F-43m GaAs(110) on R-3m CuInO2(11-20) | r2SCAN+rVV10 | ideal work of separation (W_sep): 0.909 J/m² | shortest film–substrate distance: 1.93 angstrom | potential step due to the interface dipole: 0.612 eV
rhombohedral PdCoO₂(011̄2) deposited on cubic TiRe(110) | r2SCAN+rVV10 | ideal work of separation (W_sep): 3.81 J/m² | shortest film–substrate distance: 1.98 angstrom | contact potential difference (CPD): 0.21 eV
Re(0001) on CaO(110) (rock salt structure) | r2SCAN+rVV10 (remark: this method failed a lab check: a work of adhesion's change between two substrates) | separation work: 1.67 J/m² | metal–substrate work of adhesion Wa (not exceeding 2σ_metal): 1.67 J/m² | Young–Dupré contact angle: 119 °
cubic ZrO₂(111) deposited on SnSe(100) (Pnma) | r2SCAN+rVV10 | ideal work of separation (W_sep): 0.412 J/m² | shortest film–substrate distance: 2.91 angstrom | potential step due to the interface dipole: 0.149 eV
hexagonal Ru(101̄0) deposited on tetragonal Ga₂AsP(001) [zincblende (100)] | r2SCAN+rVV10 (remark: this method failed a lab check: work of separation) | ideal work of separation (W_sep): 3.41 J/m²
Fm-3m YN(100) on R-3m CdCN2(01-12) | r2SCAN+rVV10 | ideal work of separation (W_sep): 1.21 J/m² | shortest film–substrate distance: 2.40 angstrom | potential step due to the interface dipole: -0.57 eV
orthorhombic ZnSb(100) deposited on rhombohedral BiI₃(011̄2) | r2SCAN+rVV10 | ideal work of separation (W_sep): 0.53 J/m² | shortest film–substrate distance: 2.78 angstrom
orthorhombic KAs(001) deposited on tetragonal FeF₂(001), fit 2 | r2SCAN+rVV10 | ideal work of separation (W_sep): 1.10 J/m² | shortest film–substrate distance: 2.45 angstrom | potential step due to the interface dipole: -2.55 eV
orthorhombic YF₃(010) deposited on tetragonal Cu₂ZnGeS₄(110) | r2SCAN+rVV10 | ideal work of separation (W_sep): 0.203 J/m² | shortest film–substrate distance: 2.17 angstrom | potential step due to the interface dipole: -0.185 eV
orthorhombic SrRuO₃(010) deposited on cubic GaP(100) | r2SCAN+rVV10 (remark: this method failed a lab check: work of separation) | ideal work of separation (W_sep): 2.12 J/m²
Mg(0001) on TaC(001) (rock salt structure) | r2SCAN+rVV10 | separation work: 1.64 J/m² | metal–substrate work of adhesion Wa (not exceeding 2σ_metal): 1.33 J/m² | Young–Dupré contact angle: 0 ° | vertical distance across the interface: 2.30 angstrom
orthorhombic InGaN₂(100) [wurtzite (11-20)] deposited on orthorhombic Zn₂SnO₄(101) [spinel (111)] | r2SCAN+rVV10 | ideal work of separation (W_sep): 1.70 J/m² | shortest film–substrate distance: 1.90 angstrom | potential step due to the interface dipole: 1.18 eV
cubic Cu(110) deposited on trigonal Ge₂As₂Te₅(0001) | r2SCAN+rVV10 (remark: this method failed a lab check: work of separation) | ideal work of separation (W_sep): 1.42 J/m²
tetragonal CuGaS₂(101) deposited on orthorhombic CaSnO₃(010) | r2SCAN+rVV10 | ideal work of separation (W_sep): 0.76 J/m² | shortest film–substrate distance: 1.87 angstrom | potential step due to the interface dipole: 0.98 eV
tetragonal NbAs(101) deposited on orthorhombic SiSe₂(010) | r2SCAN+rVV10 (remark: this method failed a lab check: work of separation) | ideal work of separation (W_sep): 1.03 J/m²
orthorhombic Ag₂BaSnSe₄(001) deposited on orthorhombic GeSe(100) | r2SCAN+rVV10 | ideal work of separation (W_sep): 0.30 J/m² | shortest film–substrate distance: 2.91 angstrom | potential step due to the interface dipole: 0.17 eV